First-principles data

Crystal & Space group & Method & States at the Fermi level per eV per atom of its element (Ag 4d) & States at the Fermi level per eV per atom of its element (Ce 5d) & States at the Fermi level per eV per atom of its element (Ce 4f) & States at the Fermi level per eV per atom of its element (F 2p) \\
\hline
CsAg₂CeF₈ & I422, no. 97 & r²SCAN & 2.72 & 0.089 & 0.84 & 0.30 \\